DFT results

crystal  space group  functional  result
MgIn3  P4/mmm  DFT-r2SCAN  interband imaginary permittivity ε″ at 3 eV 4.5; interband imaginary permittivity ε″ at 5 eV 0.89
Ba2Pd3Ga5  Ibam  DFT-r2SCAN  interband imaginary permittivity ε″ at 3 eV 7.2; interband imaginary permittivity ε″ at 5 eV 5.3
ScInSn₂  P4/mmm  DFT-r2SCAN  interband imaginary permittivity ε″ at 3 eV 15; interband imaginary permittivity ε″ at 5 eV 6.0
ScMgZnAl  F4̄3m  DFT-r2SCAN  interband imaginary permittivity ε″ at 0.5 eV 119; interband imaginary permittivity ε″ at 0.75 eV 76; interband imaginary permittivity ε″ at 1 eV 33; interband imaginary permittivity ε″ at 1.25 eV 16; interband imaginary permittivity ε″ at 1.5 eV 15; interband imaginary permittivity ε″ at 2 eV 15
ScMo4  I4/m  DFT-r2SCAN  interband imaginary permittivity ε″ at 0.5 eV 89; interband imaginary permittivity ε″ at 0.75 eV 57; interband imaginary permittivity ε″ at 1 eV 41; interband imaginary permittivity ε″ at 1.25 eV 39; interband imaginary permittivity ε″ at 1.5 eV 42; interband imaginary permittivity ε″ at 2 eV 30
Sr₃Pd₆As₄P₂  Immm  DFT-r2SCAN  interband imaginary permittivity ε″ at 3 eV 9.0; interband imaginary permittivity ε″ at 5 eV 6.3
YNiGe2  Cmcm  DFT-r2SCAN  interband imaginary permittivity ε″ at 0.5 eV 50; interband imaginary permittivity ε″ at 0.75 eV 33; interband imaginary permittivity ε″ at 1 eV 22; interband imaginary permittivity ε″ at 1.25 eV 21; interband imaginary permittivity ε″ at 1.5 eV 17; interband imaginary permittivity ε″ at 2 eV 16
Ca2Ni3ZnGe4  P-4m2  DFT-r2SCAN  interband imaginary permittivity ε″ at 0.5 eV 66; interband imaginary permittivity ε″ at 0.75 eV 37; interband imaginary permittivity ε″ at 1 eV 29; interband imaginary permittivity ε″ at 1.25 eV 20; interband imaginary permittivity ε″ at 1.5 eV 16; interband imaginary permittivity ε″ at 2 eV 11